First-principles data

When MgZrTeO6 [P312, #149] (+3% biaxial strain in the (11-20) plane) is calculated with HSE, the lattice strain perpendicular to the (11-20) planes is -2.202 %.